Calculations on lithium metasilicate (Cmc2_1, no. 36) (300 K) with DFT-r2SCAN yield a κ_L along a in a single 100 nm grain of 6.8 W/m-K, a b-axis lattice thermal conductivity of a single 100 nm grain of 8.0 W/m-K and a grain-interior phonon thermal conductivity parallel to c at 100 nm grain size of 10 W/m-K.
Calculations on Y3Fe6Al2 (Im-3m, no. 229) with DFT-r2SCAN yield an Y local moment of -0.17 μB, a Fe local moment of 2.57 μB and an Al local moment of -0.12 μB.
Calculations on KLiInAs2 (C2/m) with r²SCAN + spin-orbit coupling yield a valence-band spin-splitting energy of 0.00 meV, an α (VB spin splitting) of 0.00 eV Å, a conduction-band spin splitting Δ_c of 0.00 meV and a SOC-induced spin-splitting parameter α (conduction band) of 0.00 eV Å.
Calculations on ordered AlP0.6As0.4 (Imm2, no. 44) (at 4 gigapascals) with PBEsol+D3 yield a calculated direct band gap of 1.221 eV.
Calculations on AlRuO4 (P2_1/c, no. 14) (600 K) with DFT-r2SCAN yield a median mean free path of heat carriers of 25 nm, a median group speed of heat-conducting phonon modes of 4.4 km/s and a median heat-carrier lifetime of 5.2 ps.
With DFT-PBEsol, we obtain for stannite-type Cu2CdGeTe4 (under uniaxial strain of +1% in the [001] direction) a V/N of 28 Å^3/atom.
With DFT-r2SCAN, we obtain for Zr3TiO (Pm-3m, no. 221) an average QTAIM atomic volume of Zr of 20.2 Å³, an average QTAIM atomic volume of Ti of 18.9 Å³ and an average QTAIM atomic volume of O of 10.1 Å³.
Calculations on hole transport in PbFCl-type NdSeF with r²SCAN + spin-orbit coupling yield a thermopower at 600 K for a doping level of 1e+18 cm⁻³ of 556 μV K⁻¹, a thermopower at 600 K for a doping level of 1e+19 cm⁻³ of 360 μV K⁻¹, a thermopower at 600 K for a doping level of 1e+20 cm⁻³ of 174 μV K⁻¹ and a thermopower at 600 K for a doping level of 1e+21 cm⁻³ of 65 μV K⁻¹.
Calculations on BaScSe2F (P4/mmm, no. 123) (300 K) with DFT-r2SCAN yield a median mean free path of heat carriers of 8.8 nm, a median group speed of heat-conducting phonon modes of 2.7 km/s and a median heat-carrier lifetime of 2.4 ps.
Calculations on SrGaS3 (P-1, no. 2) (300 K) with DFT-r2SCAN yield a lattice contribution to the thermal conductivity of 2.0 W/m-K, an isotopically pure κ_ph of 2.0 W/m-K, a lattice thermal conductivity at a grain size of 100 nm of 1.4 W/m-K, a phononic thermal diffusivity of 1.3 mm²/s, a constant-volume heat capacity of 1.57 MJ/(m³ K) and a specific-heat-weighted anharmonic phonon linewidth in percent of frequency of 3.0.
With DFT-r2SCAN, we obtain for LaCu2InGe (P4/nmm) an electronic density of states at the Fermi level N(E_F) of 0.38 per eV per atom.
Calculations on AgSnGaF6 (P3) (+3% biaxial strain in the (0001) plane) with DFT-PBEsol yield a static dielectric constant ε_0 of 19.
With DFT-PBEsol, we obtain for Na4SeS3 (P3m1) a S-wave velocity of the polycrystalline material of 2.402 km/s and an elastic-constant Debye temperature T_D of 282.2 K.
With r²SCAN + spin-orbit coupling, we obtain for hole transport in ordered CuInTe0.5S1.5 (C2, no. 5) (remark: The undoped crystal's own electrons and holes change the coefficient by 10 μV/K or more up to 10¹⁹ per cm³ at 600 K and up to 10²⁰ at 900 K, and the second set's often at heavier doping and lower temperature too. Those values, of which some even have their sign reversed, hang on the gap, and on giving electrons and holes the same relaxation time. r2SCAN usually makes a gap too narrow. HSE06 gives these bands a gap of 1.01 eV) a max. power factor/τ (T = 300 K) of 16 ×10¹⁰ W/(m K² s), a max. power factor/τ (T = 600 K) of 44 ×10¹⁰ W/(m K² s) and a max. power factor/τ (T = 900 K) of 62 ×10¹⁰ W/(m K² s).
Calculations on Ba2Pt3AuSb4 (P-4m2, no. 115) with r²SCAN+rVV10 yield an interband part of Im ε(ω) at a photon energy of 3 eV of 9.3 and an interband part of Im ε(ω) at a photon energy of 5 eV of 7.5.
With optB88-vdW, we obtain for Ca2Pd2CoNiP4 (C222, no. 21) a density of states within about 0.4 eV of the Fermi energy of 0.570 states/eV per atom, a spin polarisation in the vicinity of the Fermi level of -17.32 % and a maximum atom-resolved spin moment of 0.830 μB.